Compound  Symmetry  Theory  Remark  Result
copper indium diselenide  P3m1, trigonal  optB88-vdW  -  unit cell volume (Z = 1) 101.5 Å³
Pt5IrGe2Si  Amm2  SevenNet-0 (machine-learned potential)  doubtful: it relaxed to a cell whose proportions differ from the given one's by over 8%  unit cell volume 282.9 Å³; number of atoms in the cell 18; volume per atom 15.72 Å³
LiCaMnV2(PO4)3  Cc  r2SCAN+U  -  unit cell volume 910.4 Å³; number of formula units Z 4
Ir$_3$RuNb$_2$  P2/m, monoclinic  DFT (PBEsol)  doubtful: it relaxed to a cell whose proportions differ from the given one's by over 8%  unit cell volume 89.44 Å³; number of formula units Z 1; volume per atom 14.91 Å³
NbSrO$_3$  I4/mcm, tetragonal  PET-OMat-S (machine-learned potential)  -  unit cell volume 271.2 Å³; number of atoms in the cell 20
aluminum nitride  -  DFT-LDA  -  unit cell volume (Z = 2) 40.84 Å³
InWV  P4/nmm, tetragonal  DFT (r2SCAN)  -  unit cell volume (6 atoms) 106.5 Å³; volume per atom 17.75 Å³
CuZn$_2$As  Fm$\bar{3}$m, cubic  HISS+SOC  -  unit cell volume (Z = 4) 252.3 Å³
In$_6$P$_2$As$_3$Sb  P3m1, trigonal  PET-OMAD-S (machine-learned potential)  -  unit cell volume 271.8 Å³; number of formula units Z 1
CdHgLi$_2$O$_2$BrCl  Pmma, orthorhombic  DFT (PBE)  -  unit cell volume 306.4 Å³; number of formula units Z 2
Sr3SeTeS  C2/m, no. 12  hybrid DFT (HSE06)  -  unit cell volume (24 atoms) 766.1 Å³
In$_4$Cu  C2/m, monoclinic  PET-MAD-S 1.6 (machine-learned potential)  doubtful: it relaxed to a cell whose proportions differ from the given one's by over 8%  unit cell volume 227.0 Å³; number of atoms in the cell 10; volume per atom 22.70 Å³
W$_2$S$_3$Se  P3m1, trigonal  GFN1-xTB (tight binding)  -  unit cell volume 104.6 Å³; number of atoms in the cell 6; volume per atom 17.44 Å³
Al$_2$In$_2$S$_5$O  C2, monoclinic  DFT (PBEsol)  -  unit cell volume (20 atoms) 354.9 Å³
CuAcF$_6$  C2/m, monoclinic  DFT (PBEsol)  -  unit cell volume 200.6 Å³; number of formula units Z 2; volume per atom 12.54 Å³
La2S2HF  P-6m2  SCAN  -  unit cell volume 113.0 Å³; number of formula units Z 1
Ba2Ce2Th3O11  R-3m  r2SCAN+U  -  unit cell volume (hexagonal axes) 888.3 Å³; number of atoms in the cell 54; volume per atom 16.45 Å³
AlSc$_2$BN$_4$  Cm, monoclinic  PET-MAD-S 1.6 (machine-learned potential)  -  unit cell volume 179.6 Å³; number of formula units Z 2
TaCaO$_3$  P4/mbm, tetragonal  HISS+SOC  -  unit cell volume 121.7 Å³; number of formula units Z 2
ZnMgSeS  I4$_1$md, tetragonal  hybrid DFT (HSE06)  -  unit cell volume 293.6 Å³; number of atoms in the cell 16
Bi$_5$Ga$_3$  P3m1, trigonal  r2SCAN+rVV10  -  unit cell volume (Z = 10) 2606 Å³
Zn$_3$AcN$_3$  P6$_3$/mmc, hexagonal  hybrid DFT (HSE06)  -  unit cell volume 196.0 Å³; number of atoms in the cell 14; volume per atom 14.00 Å³
Hg$_2$CdSTe$_2$  P3m1, trigonal  PET-MAD-S 1.6 (machine-learned potential)  -  unit cell volume 192.3 Å³; number of formula units Z 1
GaY$_4$S$_2$  Cmcm, orthorhombic  DFT (r2SCAN)  -  unit cell volume 674.5 Å³; number of formula units Z 4